{"formula": "Mn4Sb3", "sg": "C2/m", "xc": "r2SCAN meta-GGA", "net spin moment (with spin-orbit coupling) [μB per formula unit]": 3.85}
{"formula": "Rb2FeF5", "sg": "P4/mmm", "case": "+1.5% uniaxial strain along [001]", "xc": "PBEsol+DMFT", "largest lasting moment of a d shell in the paramagnet [μB]": 4.797, "largest instantaneous moment of a d shell [μB]": 4.816}
{"formula": "hexagonal Cs2NaFeF6", "xc": "r²SCAN+U", "mean Bader basin volume (Cs) [Å³]": 32.7, "mean Bader basin volume (Na) [Å³]": 8.0, "mean Bader basin volume (Fe) [Å³]": 7.2, "mean Bader basin volume (F) [Å³]": 15.2}
{"formula": "V3Co7(100) surface", "sg": "C2/m, monoclinic", "case": "thickness t = 6.2 Å", "xc": "EV93", "remark": "doubtful", "net moment [μB per atom]": 0.29}
{"formula": "CsBi(SeO4)2", "sg": "R-3, rhombohedral", "xc": "r2SCAN meta-GGA", "electrons per atom (filled shells, Cs 5p)": 6.0, "band centre from the valence band top (filled shells, Cs 5p) [eV]": -5.54, "electrons per atom (filled shells, Bi 6s)": 1.9, "band centre from the valence band top (filled shells, Bi 6s) [eV]": -7.75, "electrons per atom (filled shells, Bi 6p)": 1.1, "band centre from the valence band top (filled shells, Bi 6p) [eV]": -4.40}
{"formula": "NaNdSe2", "sg": "R-3m, rhombohedral", "xc": "MS1", "remark": "doubtful: it includes the strain energy of another functional's geometry", "energy of formation [eV per atom]": -1.81}
{"formula": "Ta7Se12", "sg": "C2/m, monoclinic", "xc": "r²SCAN+rVV10", "plasma frequency [eV]": 2.15, "rms Fermi velocity [×10⁵ m/s]": 3.17, "resistivity times mean free path [×10⁻¹⁶ Ω m²]": 34.8, "lowest plasma frequency [eV]": 1.24, "highest plasma frequency [eV]": 2.48, "resistivity times mean free path along best axis [×10⁻¹⁶ Ω m²]": 25.5}
{"formula": "HgSnS", "sg": "Cmcm, orthorhombic", "case": "p-type conduction", "xc": "r²SCAN + spin-orbit coupling", "remark": "The undoped crystal's own electrons and holes change the coefficient by 10 μV/K or more up to 10²⁰ per cm³ at 300 K, up to 10²⁰ at 600 K and up to 10²⁰ at 900 K, and the second set's often at heavier doping and lower temperature too. Those values, of which some even have their sign reversed, hang on the overlap, and on giving electrons and holes the same relaxation time. r2SCAN can close a real gap. HSE06 gives these bands no gap", "highest power factor over relaxation time (300 K) [×10¹⁰ W/(m K² s)]": 2.3, "highest power factor over relaxation time (600 K) [×10¹⁰ W/(m K² s)]": 9.4, "highest power factor over relaxation time (900 K) [×10¹⁰ W/(m K² s)]": 18}
{"formula": "Zr2CoSi2", "sg": "C2/m, monoclinic", "xc": "r2SCAN meta-GGA", "bulk modulus [GPa]": 160}
{"formula": "CaZnTa2N2O4", "sg": "I-42m, tetragonal", "xc": "mBEEF", "remark": "doubtful: the cell and its end members may not have kept one structure", "energy of mixing from CaTaNO2 and ZnTaNO2 in the I4/mcm structure [meV/atom]": -2.751}
{"formula": "BaSrPdAl", "sg": "R3m, rhombohedral", "xc": "r²SCAN+rVV10", "states at the Fermi level per eV per atom of its element (Ba 5d)": 0.73, "states at the Fermi level per eV per atom of its element (Sr 4d)": 0.49, "states at the Fermi level per eV per atom of its element (Pd 4d)": 0.17, "states at the Fermi level per eV per atom of its element (Al 3p)": 0.73}
{"formula": "Li5Cr2O8", "sg": "P-1, triclinic", "xc": "HSE06 hybrid DFT", "calculated band gap [eV]": 0.26}
{"formula": "cubic BaZrO3", "sg": "Pm-3m, cubic", "xc": "r2SCAN meta-GGA", "density [g/cm³]": 6.18, "energy above competing phases [meV/atom]": -52, "cohesive energy [eV/atom]": 6.85, "expt.": "density = 6.26 g/cm³ (cubic, theoretical (X-ray) density)"}
{"formula": "NiZr(BO3)2", "sg": "R-3, rhombohedral", "xc": "HSE06 hybrid DFT", "calculated least direct gap [eV]": 5.18}
{"formula": "RbNaZn3O4", "sg": "Cm, monoclinic", "xc": "r2SCAN meta-GGA", "volume [Å³ per atom]": 13.7}
{"formula": "Co2ZnGe", "sg": "Fm-3m", "xc": "r²SCAN+DMFT at 600 K with a fixed double counting, paramagnetic", "paramagnet's gap by DMFT [eV]": 0.0, "mass enhancement by DMFT": 1.48, "electronic heat capacity coefficient γ by DMFT, per formula unit [mJ/(mol K²)]": 7.5, "instantaneous local moment by DMFT [μB]": 1.331, "lasting local moment by DMFT [μB]": 0.20}